DFT results

MgPt$_2$Si [I4/mmm] was studied in hybrid DFT (HSE06), where its volume of the unit cell (Z = 2) equals 115.9 Å³ and its volume per atom equals 14.48 Å³.